formula & space group & functional & result \\
\hline
Ba₂Ir₂Al₃ & C2/m, no. 12 & DFT (r2SCAN) & hull distance 66 meV/atom; cohesive energy (E_coh) 4.78 eV per atom; electronic density of states at the Fermi level N(EF) 0.46 per eV per atom; unrenormalized Sommerfeld coefficient γ0 7.63 mJ/(mol K²); density ρ 7.50 g/cm3; formation energy per atom including spin-orbit coupling -0.610 eV per atom \\
YRhGe₃ & I4mm, no. 107 & DFT (r2SCAN) & hull distance 64 meV/atom; cohesive energy (E_coh) 4.89 eV per atom; electronic density of states at the Fermi level N(EF) 0.27 per eV per atom; unrenormalized Sommerfeld coefficient γ0 3.25 mJ/(mol K²); density ρ 7.21 g/cm3 \\
Nb2NiRh3 & Cmmm & DFT (r2SCAN) & hull distance 29 meV/atom; cohesive energy (E_coh) 6.08 eV per atom; electronic density of states at the Fermi level N(EF) 0.79 per eV per atom; unrenormalized Sommerfeld coefficient γ0 11.16 mJ/(mol K²); density ρ 10.6 g/cm3 \\
Cu2Au6Al & C2/m & DFT (r2SCAN) & hull distance 23 meV/atom; cohesive energy (E_coh) 3.67 eV per atom; electronic density of states at the Fermi level N(EF) 0.27 per eV per atom; unrenormalized Sommerfeld coefficient γ0 5.76 mJ/(mol K²); density ρ 15.49 g/cm3; formation energy per atom including spin-orbit coupling -0.140 eV per atom \\